Calculated properties

Q: What does DFT-r2SCAN give for LaAu2Ga3 (C2/m)?
A: The imaginary part of the dielectric constant due to interband transitions at 0.5 eV is 102, the imaginary part of the dielectric constant due to interband transitions at 0.75 eV is 55, the imaginary part of the dielectric constant due to interband transitions at 1 eV is 33, the imaginary part of the dielectric constant due to interband transitions at 1.25 eV is 25, the imaginary part of the dielectric constant due to interband transitions at 1.5 eV is 24 and the imaginary part of the dielectric constant due to interband transitions at 2 eV is 19.

Q: What does DFT-r2SCAN give for tetragonal MgTi2V (No. 123)?
A: The imaginary part of the dielectric constant due to interband transitions at 0.5 eV is 33, the imaginary part of the dielectric constant due to interband transitions at 0.75 eV is 57, the imaginary part of the dielectric constant due to interband transitions at 1 eV is 35, the imaginary part of the dielectric constant due to interband transitions at 1.25 eV is 31, the imaginary part of the dielectric constant due to interband transitions at 1.5 eV is 28 and the imaginary part of the dielectric constant due to interband transitions at 2 eV is 19.

Q: What does r2SCAN+rVV10 give for Y4Sb3Te (Pm-3m)?
A: The imaginary part of the dielectric constant due to interband transitions at 0.5 eV is 5.9, the imaginary part of the dielectric constant due to interband transitions at 0.75 eV is 1.5, the imaginary part of the dielectric constant due to interband transitions at 1 eV is 3.2, the imaginary part of the dielectric constant due to interband transitions at 1.25 eV is 6.6, the imaginary part of the dielectric constant due to interband transitions at 1.5 eV is 7.7 and the imaginary part of the dielectric constant due to interband transitions at 2 eV is 7.7.

Task: estimate the DFT-r2SCAN result for orthorhombic Y7Ge3N2 (No. 65).
Answer: imaginary part of the dielectric constant due to interband transitions at 3 eV 13 and imaginary part of the dielectric constant due to interband transitions at 5 eV 8.8

Q: What does DFT-r2SCAN give for monoclinic MgInSn (No. 10)?
A: The imaginary part of the dielectric constant due to interband transitions at 0.5 eV is 139, the imaginary part of the dielectric constant due to interband transitions at 0.75 eV is 81, the imaginary part of the dielectric constant due to interband transitions at 1 eV is 61, the imaginary part of the dielectric constant due to interband transitions at 1.25 eV is 36, the imaginary part of the dielectric constant due to interband transitions at 1.5 eV is 28 and the imaginary part of the dielectric constant due to interband transitions at 2 eV is 13.

Task: estimate the DFT-r2SCAN result for tetragonal Ti2NbPd (No. 123).
Answer: imaginary part of the dielectric constant due to interband transitions at 0.5 eV 77, imaginary part of the dielectric constant due to interband transitions at 0.75 eV 69, imaginary part of the dielectric constant due to interband transitions at 1 eV 54, imaginary part of the dielectric constant due to interband transitions at 1.25 eV 31, imaginary part of the dielectric constant due to interband transitions at 1.5 eV 31 and imaginary part of the dielectric constant due to interband transitions at 2 eV 23

Q: What does DFT-r2SCAN give for orthorhombic SrCaPtAg (No. 38)?
A: The imaginary part of the dielectric constant due to interband transitions at 3 eV is 8.1 and the imaginary part of the dielectric constant due to interband transitions at 5 eV is 3.5.

Q: What does DFT-r2SCAN give for orthorhombic Rh2SbAs (No. 26)?
A: The imaginary part of the dielectric constant due to interband transitions at 0.5 eV is 45, the imaginary part of the dielectric constant due to interband transitions at 0.75 eV is 39, the imaginary part of the dielectric constant due to interband transitions at 1 eV is 25, the imaginary part of the dielectric constant due to interband transitions at 1.25 eV is 21, the imaginary part of the dielectric constant due to interband transitions at 1.5 eV is 20 and the imaginary part of the dielectric constant due to interband transitions at 2 eV is 21.